Simulation summary

Calculations on CaSn2GeTe4 (P2/m) with r²SCAN+rVV10 shifted to the HSE06 gap yield a refractive index for 589 nm light polarised at an angle of 28° to the a-axis of 4.49, a refractive index (589 nm, 48° from c) of 5.13 and a b-axis refractive index at 589 nm of 5.30.